Q: What does vdW-DF2 give for hexagonal V2CAs (P6_3/mmc, no. 194)?
A: The spin moment of V is 0.00 μB.